Computed values

Bi₂GeO₅ [Cmc2₁] / r²SCAN+rVV10 / unit-cell volume (Z = 4) 458.9 Å³
CuAl2AsSe2 [I-4m2] / HSE06+D3 / unit-cell volume (Z = 2) 256.4 Å³ / volume per atom 21.37 Å³